First-principles data

We ran r²SCAN with HSE06 band edges on a gallium monovacancy in strontium gallate (SrGa2O4) (space group P21, no. 4) (Wyck. 2a, frac. coords. 0.29 0.33 0.81) and found that its ε(-1/0) − Ev is 1.82 eV, its Ec − ε(-1/0) is 2.99 eV, its ε(-2/-1) − Ev is 3.02 eV, its Ec − ε(-2/-1) is 1.79 eV, its ε(-3/-2) − Ev is 3.02 eV and its Ec − ε(-3/-2) is 1.79 eV.
When Sb on Al's site in wurtzite AlN (space group P63mc) is calculated with DD-RSH-CAM (remark: further charges may be stable), the ε(0/+2) − Ev is 3.99 eV, the Ec − ε(0/+2) is 2.48 eV, the ε(-2/0) − Ev is 5.41 eV, the Ec − ε(-2/0) is 1.06 eV, the ε(-4/-2) − Ev is 6.27 eV and the Ec − ε(-4/-2) is 0.20 eV.
We ran r²SCAN with HSE06 band edges on an arsenic substitutional on oxygen in cubic dysprosium sesquioxide (remark: further charges may be stable; 4f levels left out) and found that its ε(+1/+3) − Ev is 2.00 eV, its Ec − ε(+1/+3) is 3.49 eV, its ε(-1/+1) − Ev is 3.38 eV and its Ec − ε(-1/+1) is 2.10 eV.
We ran HSE on Ca on Mo's site in scheelite-type CaMoO4 (space group I41/a) and found that its ε(+3/+4) − Ev is 0.45 eV, its Ec − ε(+3/+4) is 4.61 eV, its ε(+2/+3) − Ev is 1.63 eV, its Ec − ε(+2/+3) is 3.43 eV, its ε(+1/+2) − Ev is 1.77 eV and its Ec − ε(+1/+2) is 3.29 eV.
We ran DD-RSH-CAM on a selenium monovacancy in Ba4In2Te2Se5 (space group P4/mbm, no. 127) (Wyck. 2a, frac. coords. 0 0 0) (remark: further charges may be stable) and found that its ε(0/+2) − Ev is 2.26 eV and its Ec − ε(0/+2) is 0.82 eV.
We ran DD-RSH-CAM on an oxygen monovacancy in tantalum oxide phosphate (TaO(PO4)) (space group Pnma, no. 62) (Wyck. 4a, frac. coords. 0 0 0) (remark: further charges may be stable; By its imaginary polar vibration the perfect crystal would distort at 0 K, and these numbers are for the undistorted form) and found that its ε(+1/+2) − Ev is 5.25 eV, its Ec − ε(+1/+2) is 1.33 eV, its ε(0/+1) − Ev is 5.51 eV and its Ec − ε(0/+1) is 1.06 eV.
We ran HSE on an aluminum substitutional on magnesium in CuMgVO4 (space group Cmcm, no. 63) (remark: further charges may be stable) and found that its ε(0/+1) − Ev is 1.60 eV and its Ec − ε(0/+1) is 1.04 eV.
When Ge vacancy in diamond-cubic Ge (space group Fd-3m) is calculated with HSE, the ε(-1/0) − Ev is 0.17 eV, the Ec − ε(-1/0) is 0.58 eV, the ε(-2/-1) − Ev is 0.33 eV, the Ec − ε(-2/-1) is 0.42 eV, the ε(-3/-2) − Ev is 0.58 eV and the Ec − ε(-3/-2) is 0.17 eV.
We ran r²SCAN with HSE06 band edges on interstitial H in Cu3In2GaSe6 (space group C2) (remark: further charges may be stable) and found that its ε(-1/+1) − Ev is 0.91 eV and its Ec − ε(-1/+1) is 0.04 eV.
We ran HSE on a native hydrogen interstitial in RbZn2(HPO4)(PO4) (space group P-1, no. 2) and found that its ε(-1/+1) − Ev is 4.01 eV.
When a sulfur substitutional on oxygen in xenotime erbium(III) phosphate is calculated with r²SCAN with HSE06 band edges (remark: further charges may be stable; 4f levels left out), the ε(-2/0) − Ev is 6.26 eV and the Ec − ε(-2/0) is 1.82 eV.
When a manganese substitutional on beryllium in Be2PN3 (space group Cmc21, no. 36) is calculated with HSE, the ε(+1/+2) − Ev is 0.41 eV, the Ec − ε(+1/+2) is 5.92 eV, the ε(0/+1) − Ev is 1.86 eV, the Ec − ε(0/+1) is 4.47 eV, the ε(-1/0) − Ev is 5.48 eV and the Ec − ε(-1/0) is 0.85 eV.
When a hydrogen interstitial in Ag2AlBS4 (space group I-4, no. 82) is calculated with r²SCAN with HSE06 band edges, the ε(-1/+1) − Ev is 1.45 eV and the Ec − ε(-1/+1) is 1.78 eV.
We ran HSE on Ag vacancy in Ag2CdSiSe3S (space group Cm) and found that its ε(-1/0) − Ev is 0.11 eV and its Ec − ε(-1/0) is 1.41 eV.
We ran HSE on an aluminum substitutional on tin in ordered BeSn0.5Ge0.5P2 (space group I-4, no. 82) and found that its ε(-1/0) − Ev is 0.04 eV and its Ec − ε(-1/0) is 1.59 eV.
When a manganese substitutional on beryllium in wurtzite beryllium selenide is calculated with r²SCAN with HSE06 band edges (remark: further charges may be stable), the ε(-1/0) − Ev is 3.73 eV and the Ec − ε(-1/0) is 0.39 eV.
When a thulium substitutional on strontium in K2SrP4O12 (space group I-4, no. 82) is calculated with HSE (remark: further charges may be stable; 4f levels left out), the ε(0/+1) − Ev is 6.94 eV and the Ec − ε(0/+1) is 0.70 eV.
We ran HSE on a silver monovacancy in ordered Ba0.5Sr0.5AgTeF (space group P4mm, no. 99) and found that its ε(-1/0) − Ev is 0.07 eV and its Ec − ε(-1/0) is 2.22 eV.
When a terbium substitutional on tellurium in Ta2O3(TeO3)2 (space group P21/c, no. 14) (site multiplicity 4, Wyckoff letter e, coordinates 0.46 0.06 0.83) is calculated with r²SCAN with HSE06 band edges (remark: 4f levels left out), the ε(+2/+3) − Ev is 0.88 eV and the Ec − ε(+2/+3) is 3.79 eV.
We ran r²SCAN with HSE06 band edges on a gallium monovacancy in Ga7BN8 (space group Cm, no. 8) (Wyckoff site 4b, x = 0.34, y = 0.24, z = 0.17) (remark: further charges may be stable) and found that its ε(+1/+2) − Ev is 0.82 eV, its Ec − ε(+1/+2) is 2.57 eV, its ε(0/+1) − Ev is 1.57 eV, its Ec − ε(0/+1) is 1.83 eV, its ε(-3/-2) − Ev is 2.37 eV and its Ec − ε(-3/-2) is 1.03 eV.
We ran HSE on a defect pair of a carbon substitutional on boron and an aluminum substitutional on boron in hexagonal boron nitride (remark: some electrons of Al_B–C_B(-2) may be the host's own; the host may rearrange around Al_B–C_B(-2)) and found that its ε(-2/-1) − Ev is 5.46 eV and its Ec − ε(-2/-1) is 0.09 eV.
We ran HSE on a lanthanum monovacancy in La3CuSiS7 (space group P63, no. 173) and found that its ε(+1/+2) − Ev is 0.26 eV, its Ec − ε(+1/+2) is 2.41 eV, its ε(-2/+1) − Ev is 0.85 eV, its Ec − ε(-2/+1) is 1.82 eV, its ε(-3/-2) − Ev is 1.27 eV and its Ec − ε(-3/-2) is 1.40 eV.
We ran r²SCAN+rVV10 with HSE06 band edges on Pb on Na's site in Na2PbI4 (space group Cmmm) and found that its ε(-2/-1) − Ev is 3.04 eV, its Ec − ε(-2/-1) is 0.53 eV, its ε(-3/-2) − Ev is 3.54 eV and its Ec − ε(-3/-2) is 0.03 eV.
When H vacancy in C4H6N7NaO2 (space group P21/c) (site 4e at 0.49 0.59 0.25) is calculated with r²SCAN+rVV10 with HSE06 band edges, the ε(0/+1) − Ev is 2.76 eV, the Ec − ε(0/+1) is 2.27 eV, the ε(-1/0) − Ev is 4.21 eV and the Ec − ε(-1/0) is 0.82 eV.